{"compound": "Ni2RhSe6", "space_group": "C2/m, #12", "method": "r2SCAN+rVV10", "ε_2^inter(0.5 eV)": 48, "ε_2^inter(0.75 eV)": 46, "ε_2^inter(1 eV)": 41, "ε_2^inter(1.25 eV)": 34, "ε_2^inter(1.5 eV)": 30, "ε_2^inter(2 eV)": 19}
{"compound": "In6MgSr", "space_group": "Amm2, #38", "method": "DFT (r2SCAN)", "ε_2^inter(3 eV)": 8.4, "ε_2^inter(5 eV)": 3.0}
{"compound": "L10 FeNi", "method": "DFT (r2SCAN)", "ε_2^inter(0.5 eV)": 3.1, "ε_2^inter(0.75 eV)": 2.2, "ε_2^inter(1 eV)": 6.5, "ε_2^inter(1.25 eV)": 16, "ε_2^inter(1.5 eV)": 25, "ε_2^inter(2 eV)": 30}
{"compound": "CCa2Mo2Si2", "space_group": "C2/m, #12", "method": "DFT (r2SCAN)", "ε_2^inter(3 eV)": 13, "ε_2^inter(5 eV)": 7.0}